Simulation summary

## orthorhombic TlKS (Pnma)
DFT (r2SCAN) results
conventional cell volume: 366.0 Å³
number of formula units Z: 4

## cubic Lu4O (Pm-3m)
PET-OMAD-S (machine-learned potential) results
cell volume (5 atoms): 104.7 Å³

## tetragonal TaCo2Ag (P4/mmm)
DFT-PBE results
unit cell volume (Z = 1): 54.55 Å³

## orthorhombic LaIBr2 (Cmc2_1)
rev-vdW-DF2 results
conventional cell volume (16 atoms): 554.3 Å³

## Pt3Sn2Se6 (R3m)
hybrid DFT (HSE06) results
volume of the unit cell (hexagonal axes): 927.0 Å³
number of formula units Z: 3
volume per atom: 28.09 Å³

## orthorhombic Cu3CoNi2P3 (Amm2)
DFT-PBE results
volume of the unit cell (18 atoms): 213.8 Å³

## CaIrO4 (Pbcn)
DFT (r2SCAN) results
volume of the conventional unit cell (24 atoms): 324.2 Å³

## hexagonal Ni2PI (P-6m2)
PBE+D2 results
unit-cell volume (Z = 1): 65.87 Å³

## trigonal Zr2(CN2)N2 (P-3m1)
hybrid DFT (HSE06) results
cell volume V (7 atoms): 87.15 Å³
volume per atom: 12.45 Å³

## Cu4Hf2Te5S (Cm)
MACE-MPA-0 (machine-learned potential) results
volume of the conventional unit cell: 590.7 Å³
number of formula units Z: 2

## tetragonal VGeSb (P4/nmm)
DFT (r2SCAN) results
conventional cell volume: 103.7 Å³
number of formula units Z: 2

## cubic Sr4SeS3 (Pm-3m)
DFT-PBEsol results
unit cell volume: 220.0 Å³
number of formula units Z: 1

## monoclinic Ho3NTe3 (P2_1/c)
hybrid DFT (HSE06) results
conventional cell volume: 779.2 Å³
number of atoms in the cell: 28

## ZrAg5 (P4/mmm)
SCAN+rVV10 results
volume of the unit cell (6 atoms): 105.9 Å³

## monoclinic MgHg2Zn3S6 (Cm)
DFT-PBEsol results
cell volume: 519.6 Å³
number of formula units Z: 2

## trigonal FePtPd (P3m1)
PET-OMat-S (machine-learned potential) results
remark: not the ground state
volume of the conventional unit cell: 43.46 Å³
number of formula units Z: 1
volume per atom: 14.49 Å³